Calculated properties

Crystal	Space group	System	Method	Remark	Result
β-Ga2O3	C2/m	Ir on Ga's site, site 4i at 0.34 0 0.19	r2SCAN with HSE06 band edges	further charges may be stable	zero-phonon line for hole capture in charge state 0 2.43 eV; Franck-Condon shift d_FC for capture of a hole by a center of charge 0 0.72 eV; average phonon energy ⟨ħω⟩ for hole trapping at a defect of charge 0 78 meV; lower-bound Huang-Rhys factor for capture of a hole by the defect with charge 0 9.2; emission peak energy for radiative hole capture in charge state 0 1.71 eV
La3Ga3Al2SnO14	P321	holes	r2SCAN + spin-orbit coupling	-	thermoelectric power at 600 K and a carrier density of 1e+18 cm⁻³ 797 uV/K; thermoelectric power at 600 K and a carrier density of 1e+19 cm⁻³ 599 uV/K; thermoelectric power at 600 K and a carrier density of 1e+20 cm⁻³ 401 uV/K; thermoelectric power at 600 K and a carrier density of 1e+21 cm⁻³ 204 uV/K
Au3Ga4PtSr2	P-4m2	-	DFT-r2SCAN	-	first-neighbor distance r(Au–Ga) 2.56 angstrom; first-neighbor distance r(Pt–Ga) 2.56 angstrom; first-neighbor distance r(Sr–Au) 3.40 angstrom
AuGeSe	Pca21	-	DFT-HSE06	-	computed E_g^SOC 0.00 eV
AsAuGe	C2	for T = 300 K	DFT-r2SCAN	-	third-order force as a percentage of the second-order force for classical thermal displacements 15; percentage contribution of four-phonon processes to the scattering of heat-carrying phonons 8; percentage contribution of tunneling to thermal conductivity 0.00
Mg2InBi5	I4/mmm	-	DFT-r2SCAN	doubtful: it relaxed to a cell whose proportions differ from the given one's by over 8%	C33 49.69 GPa; C44 10.49 GPa; isotropic Poisson ratio (VRH) 0.437; longitudinal wave velocity of the polycrystalline aggregate 2.552 km s⁻¹; polycrystalline transverse sound velocity 0.855 km s⁻¹; Debye temperature from elastic wave velocities 94.57 K
DyKO12P4	C2/c	-	DFT-r2SCAN	-	formation energy per atom -2.67 eV per atom
F-43m VFeSb (110)/Fm-3m ZrO2 (110)	-	-	r2SCAN+rVV10 with HSE06 band edges	-	VBM of VFeSb relative to ZrO2 3.04 eV; CBM of VFeSb relative to ZrO2 -0.52 eV
(10-10)-oriented Co2CuNi2 surface	P-3m1	slab thickness = 4.3 Å	DFT-r2SCAN	-	magnetic moment per atom 1.05 μB/atom
La5Se6Y	C2/m	-	r2SCAN+rVV10	-	lanthanum 5d density of states at the Fermi energy per eV per lanthanum atom 0.90; lanthanum 4f density of states at the Fermi energy per eV per lanthanum atom 0.23; yttrium 4d density of states at the Fermi energy per eV per yttrium atom 0.82; selenium 4p density of states at the Fermi energy per eV per selenium atom 0.072
Fe8TaTi3	R3m	-	DFT-r2SCAN	-	formation energy per atom -0.18 eV per atom
Sc5RuZn4	P4/mmm	-	DFT-r2SCAN	-	mean atoms-in-molecules (AIM) charge on Sc 1.47 e; mean atoms-in-molecules (AIM) charge on Ru -1.85 e; mean atoms-in-molecules (AIM) charge on Zn -1.37 e
(1 1 0)-oriented AlBaGaTe4 surface	P4/nbm	terminated by half a plane of Ba, with Te beneath	r2SCAN+rVV10	-	perpendicular relaxation of the outermost barium atoms away from the slab's central plane -0.57 angstrom
Ag2Na2PuSe4	C2/m	-	DFT-r2SCAN	-	computed direct band gap 0.48 eV; computed E_g^SOC 0.15 eV
amorphous Zr57Si26Hf17 oxide	-	-	r2SCAN+rVV10	a learned potential made the glass	average BEC of Hf 4.87 e; average BEC of O -2.33 e; average BEC of Si 3.59 e; average BEC of Zr 5.10 e
OS3Zr2	C2/m	-	DFT-HSE06	-	computed bandgap energy 1.95 eV
(2 1 1)-oriented AuH3Ti3 surface	Pm-3n	TiH-terminated, with TiAuH beneath	DFT-r2SCAN	-	surface energy γ 1.72 J m⁻²
MgPt2Sb2Zr	I-42d	-	r2SCAN + spin-orbit coupling	The undoped crystal's own electrons and holes change the coefficient by 10 μV/K or more up to 10¹⁹ per cm³ at 600 K and up to 10¹⁹ at 900 K, and the second set's often at heavier doping and lower temperature too. Those values hang on the gap, and on giving electrons and holes the same relaxation time. HSE06 gives these bands a gap of 0.46 eV	thermoelectric power of the undoped crystal at 300 K with density-of-states scattering -274 uV/K; thermoelectric power of the undoped crystal at 600 K with density-of-states scattering -144 uV/K; thermoelectric power of the undoped crystal at 900 K with density-of-states scattering -76 uV/K
MgCd3SeSTe2	Pm	-	DFT-PBEsol	-	lowest zone-centre optic mode frequency (negative when imaginary) 30.90 cm⁻¹
(0 1 0)-oriented AsBePSn surface	Cc	P-terminated, with Be beneath, from the bulk band edges	DFT-HSE06	-	surface ionization energy 5.40 eV
Na2BaFeV2O8	C2/m	-	r2SCAN+U	-	D_calc 4.06 g/cm³
Te4V3	C2/m	-	DFT-r2SCAN	-	electronic density of states N(E_F) with SO coupling 0.60 per eV per atom
Ca2In	Pnma	(010) surface	DFT-PBEsol	-	workfunction 3.23 eV
I-42d CuGaS2 (110)/Fd-3m Si (110)	-	-	r2SCAN+rVV10 with dielectric-dependent hybrid r2SCAN band edges	not checked against measurements	VBM of CuGaS2 relative to Si -0.70 eV; CBM of CuGaS2 relative to Si 0.48 eV
I-42d CuAlS2(110) on Pn-3m SiC2N4(110)	-	-	r2SCAN+rVV10	-	work of separation per unit area 0.58 J m⁻²; minimum atom–atom distance between film and substrate 1.78 angstrom; interface dipole barrier 0.69 eV
C6H11N3	C2/c	P(N), at (0.1, 0.07, 0.09), Wyckoff 8f, μ_i from equilibrium with the crystal's decomposition phases	r2SCAN+rVV10 with HSE06 band edges	further charges may be stable	formation energy (charge 0, Fermi level at VBM) 1.24 eV
CuNNi3	Pm-3m	-	HSE12	-	V/N 10.3 A^3/atom
Li2ScTlS2Se2	P1	-	DFT-HSE06	-	lowest zone-centre optic mode frequency (negative when imaginary) 66.22 cm⁻¹
IMgPuSb	R-3m	-	r2SCAN+rVV10	-	V/N 33.4 A^3/atom
In2Se5	C2/m	-	r2SCAN+rVV10	-	V/N 27.2 A^3/atom
C3KN3O4	C2/m	V(N), 8j site at (0.11, 0.26, 0.79)	r2SCAN with HSE06 band edges	-	no. of unpaired e⁻ (charge 0) 1; no. of unpaired e⁻ (charge -1) 0.00
Ag2CdSSiTe3	Cm	-	r2SCAN and r2SCAN+rVV10	signs depend on the cell's orientation	electronic contribution to the Pockels coefficient r42 -4.60 pm/V; electronic contribution to the Pockels coefficient r11 4.67 pm/V; electronic contribution to the Pockels coefficient r23 -4.56 pm/V; electronic contribution to the Pockels coefficient r13 3.16 pm/V; electronic contribution to the Pockels coefficient r51 2.85 pm/V; electronic contribution to the Pockels coefficient r31 2.43 pm/V